DFT-HSE06 gives Mo5Ti3 [Fmmm] a lowest optical phonon at the zone centre (negative if imaginary) of 148.4 cm⁻¹.

DFT-r2SCAN predicts that Pt2Cu3 [R-3m] (+1.2% biaxial strain in the (0001) plane) has a lowest optical phonon at the zone centre (negative if imaginary) of 47.52 cm⁻¹.

DFT-r2SCAN gives rhombohedral TiBaO3 (+0.8% (11-20) biaxial strain) a lowest optical phonon at the zone centre (negative if imaginary) of 162.1 cm⁻¹, a mean electronic relative permittivity of 5.151 and a long-wavelength refractive index (mean over directions) of 2.269. In experiments on unstrained TiBaO3 (P4mm), the electronic permittivity is 5.76 (approximate, square of visible refractive index 2.4). In experiments on unstrained TiBaO3 (perovskite), the refractive index is 2.4 (single crystal, n0).

PET-OMat-S (machine-learned potential) gives Cu5TiAs [P4/mmm] a lowest optical phonon at the zone centre (negative if imaginary) of 92.48 cm⁻¹.

DFT-PBEsol gives Nb2Au4TlKS8 [Pm] a lowest optical phonon at the zone centre (negative if imaginary) of -31.02 cm⁻¹, a mean electronic relative permittivity of 6.963 and a long-wavelength refractive index (mean over directions) of 2.639.

DFT-r2SCAN predicts that an atomically thin sheet of SnSe (in-plane εxx = εyy = +1.5%) (remark: doubtful: it relaxed to a cell whose proportions differ from the given one's by over 8%) has a lowest optical phonon at the zone centre (negative if imaginary) of 55.26 cm⁻¹.

PET-OMAD-S+D3(BJ) (machine-learned potential) gives AsPO2F6 [P-1] a lowest optical phonon at the zone centre (negative if imaginary) of 37.80 cm⁻¹.

DFT-HSE06 predicts that MgAgAuY [F-43m] has a lowest optical phonon at the zone centre (negative if imaginary) of 61.74 cm⁻¹.

vdW-DF-C09 gives Zr2S3Te [P3m1] a lowest optical phonon at the zone centre (negative if imaginary) of 38.01 cm⁻¹.

DFT-HSE06 gives orthorhombic VInO4 a lowest optical phonon at the zone centre (negative if imaginary) of 109.6 cm⁻¹.

DFT-r2SCAN gives Cd4ZnBeSe6 [Cm] a lowest optical phonon at the zone centre (negative if imaginary) of 41.13 cm⁻¹, a mean electronic relative permittivity of 6.279 and a long-wavelength refractive index (mean over directions) of 2.506.

DFT-PBEsol gives ZrTiPd [P4/mmm] a lowest optical phonon at the zone centre (negative if imaginary) of 87.77 cm⁻¹, a resistivity from phonons at 300 K (in the basal plane) of 29.90 μΩ cm, a resistivity from phonons at 300 K (along c) of 40.65 μΩ cm, an electron-phonon coupling constant λ of 0.492 and an electrons' mean free path at 300 K of 5.084 nm.

MEAM (force field) gives L10 PtV (-2% (001) biaxial strain) a lowest optical phonon at the zone centre (negative if imaginary) of 191.4 cm⁻¹.

SOGGA predicts that Na5PS [P4/mmm] has a lowest optical phonon at the zone centre (negative if imaginary) of 90.77 cm⁻¹.

PET-OMAD-S (machine-learned potential) predicts that ordered BaRhSi1.5Ge1.5 [C2] ([001] axis strained uniaxially by -2.25%) has a lowest optical phonon at the zone centre (negative if imaginary) of 79.74 cm⁻¹.

DFT-PBEsol predicts that ordered Ba0.5Sr1.5MgAs2 [Cm] ([001] axis strained uniaxially by -0.75%) has a lowest optical phonon at the zone centre (negative if imaginary) of 68.35 cm⁻¹.